Simulation summary

According to r²SCAN, the (012) surface of ordered TiGe0.25Si1.75 [#24] has a workfunction of 4.3 eV.

At the GGA-PBEsol level, the (10-11) surface of SnHf2N MAX phase [#194] shows a workfunction of 3.8 eV.

According to r²SCAN, the (101) surface of ZrGeSb [#129] (Sb termination above Ge) has a workfunction of 4.6 eV.

At the r²SCAN level, the (010) surface of Y3GeS2 [Immm] shows a workfunction of 2.8 eV.

At the r²SCAN+rVV10 level, the (20-1) surface of Zr3Te4 [#12] (Te termination above Te and Zr) shows a workfunction of 4.1 eV.

At the r²SCAN level, the (001) surface of Sn5Co2La4 [#12] (Sn termination above 2 La) shows a workfunction of 4.2 eV.

According to r²SCAN, the (10-11) surface of Zr3Pd4 [R-3] (ending in half a plane of Pd over Pd and Zr) has a workfunction of 3.8 eV.

At the r²SCAN level, the (11-20) surface of Al3Pd2Ca [#191] (half a plane of Al termination above Ca3Pd2Al) shows a workfunction of 3.8 eV.

At the MGGAC level, a (110) film of YScAgCu (about 10 Å thick, with Lu for the outermost Y) shows a workfunction of 3.6 eV.

At the r²SCAN level, the (110) surface of Bi2Rh [#2] (9.7 Å thick film) shows a workfunction of 4.1 eV.

According to GGA-PBEsol, the (100) surface of Ag5Pt2 [#12] (8.9 Å thick film) has a workfunction of 5.1 eV.

At the r²SCAN level, the (110) surface of AlCuIrTi [#216] (10.7 Å thick film) shows a workfunction of 4.4 eV.